First-principles data

Calculations on MgMnF6 (R-3, No. 148) (temperature: 300) with Boltzmann equation in PET-OMat, on a structure that the potential relaxed and DFT didn't yield a relative coherence contribution to the lattice thermal conductivity at 300 K (BTE, machine-learned potential) of 5.80 %, a 4-phonon scattering normalised by total scattering for heat-transporting modes at 300 K (phonon Boltzmann equation, MLFF) of 15.5 %, a MLIP-BTE mean free path Λ50 at 50% thermal conductivity accumulation at 300 K of 21.9 nm, a κph(300 K) along a from Boltzmann transport with a machine-learned force field of 5.33 W m-1 K-1, a lattice thermal conductivity along the b axis at 300 K from the Boltzmann transport equation with a machine-learning potential of 5.33 W m-1 K-1 and a MLIP-based BTE lattice thermal conductivity along c at 300 K of 7.20 W m-1 K-1.
Calculations on NaMgBi (Pbca) (temperature: 300) with Boltzmann equation in PET-MAD, on a structure that the potential relaxed and DFT didn't yield a relative coherence contribution to the lattice thermal conductivity at 300 K (BTE, machine-learned potential) of 17.00 %, a 4-phonon scattering normalised by total scattering for heat-transporting modes at 300 K (phonon Boltzmann equation, MLFF) of 11.0 %, a MLIP-BTE mean free path Λ50 at 50% thermal conductivity accumulation at 300 K of 15.4 nm, a κph(300 K) along a from Boltzmann transport with a machine-learned force field of 0.99 W m-1 K-1, a lattice thermal conductivity along the b axis at 300 K from the Boltzmann transport equation with a machine-learning potential of 0.84 W m-1 K-1 and a MLIP-based BTE lattice thermal conductivity along c at 300 K of 0.87 W m-1 K-1.
With Boltzmann equation in PET-MAD, on a structure that the potential relaxed and DFT didn't, we obtain for Rb4Cd4Zn4Sn3As12 (C2/c, No. 15) (temperature: 300) a relative coherence contribution to the lattice thermal conductivity at 300 K (BTE, machine-learned potential) of 26.03 %, a 4-phonon scattering normalised by total scattering for heat-transporting modes at 300 K (phonon Boltzmann equation, MLFF) of 11.7 %, a MLIP-BTE mean free path Λ50 at 50% thermal conductivity accumulation at 300 K of 27.6 nm, a κph(300 K) along a from Boltzmann transport with a machine-learned force field of 0.72 W m-1 K-1, a lattice thermal conductivity along the b axis at 300 K from the Boltzmann transport equation with a machine-learning potential of 0.74 W m-1 K-1 and a MLIP-based BTE lattice thermal conductivity along c at 300 K of 0.84 W m-1 K-1.